DFT results

r²SCAN gives Mg8Pd2In (space group C2/m) an energy above the convex hull of 59 meV per atom, a cohesion energy of 2.50 eV atom⁻¹, a N(EF) of 0.33 per eV per atom, a bare Sommerfeld coefficient of 8.5 mJ/(mol K²) and a crystal density of 3.72 g/cm^3.
r²SCAN gives Eu2RuRh4B4 (space group No. 69) an energy above the convex hull of 9 meV per atom, a cohesion energy of 5.85 eV atom⁻¹, a N(EF) of 0.63 per eV per atom, a bare Sommerfeld coefficient of 16.4 mJ/(mol K²) and a crystal density of 9.33 g/cm^3.
r²SCAN gives Na(O2)4 (space group No. 166) an energy above the convex hull of 19 meV per atom, a cohesion energy of 2.93 eV atom⁻¹, a N(EF) of 0.04 per eV per atom, a bare Sommerfeld coefficient of 0.81 mJ/(mol K²) and a crystal density of 1.86 g/cm^3.
r²SCAN gives Ti4InC2 (space group R-3m) an energy above the convex hull of 43 meV per atom, a cohesion energy of 5.93 eV atom⁻¹, a N(EF) of 0.49 per eV per atom, a bare Sommerfeld coefficient of 8.19 mJ/(mol K²) and a crystal density of 5.50 g/cm^3.